Simulation summary

With HSE06 hybrid DFT, we obtain for a P-on-O substitution (P_O) in amorphous O66.67Si33.33 (mean over sites) (remark: this method failed its lab check; a learned potential made the glass; HSE06 spreads holes too much in silica) an effective correlation energy U for charge state 0 of 2.26 eV.
Calculations on a P-on-O substitution (P_O) in amorphous La40O60 (mean over sites) with HSE06 hybrid DFT (remark: this method failed its lab check; a learned potential made the glass) yield an effective correlation energy U for charge state 0 of -0.94 eV.
Calculations on a Cl-on-O substitution (Cl_O) in amorphous O66.67Te33.33 (mean over sites) with HSE06 hybrid DFT (remark: this method failed its lab check; a learned potential made the glass; only 2 of 6 sites gave a value) yield an effective correlation energy U for charge state 0 of -0.96 eV.
With HSE06 hybrid DFT, we obtain for a Cu interstitial (Cu_i) in amorphous Al18.18O63.64Zr18.18 (mean over sites) (remark: this method failed its lab check; a learned potential made the glass; only 3 of 6 sites gave a value) an effective correlation energy U for charge state +1 of 2.71 eV and an effective correlation energy U for charge state 0 of -1.08 eV.